Calculated properties

Zn4S3Se in R3m
functional: DFT-r2SCAN
remark: doubtful
lattice thermal conductivity along the c axis at 300 K: 15.03 W/(m K)

Y2O2Te in #139, -1.6% (110) biaxial strain
functional: DFT-PBEsol
remark: doubtful
lattice thermal conductivity along the c axis at 300 K: 3.377 W/(m K)